{"formula": "BaSr₂Zn₂Si₂", "sg": "R3̄m", "xc": "r2SCAN+rVV10", "E_hull [meV/atom]": 42, "cohesive energy per atom [eV per atom]": 3.16, "N(E_F) [per eV per atom]": 0.31, "unrenormalised electronic heat capacity coefficient [mJ/(mol K²)]": 5.11, "volumetric mass density [g/cm3]": 3.98}
{"formula": "YScAl4", "sg": "F-43m", "xc": "r²SCAN", "E_hull [meV/atom]": 11, "cohesive energy per atom [eV per atom]": 4.30, "N(E_F) [per eV per atom]": 0.58, "unrenormalised electronic heat capacity coefficient [mJ/(mol K²)]": 8.16, "volumetric mass density [g/cm3]": 3.50}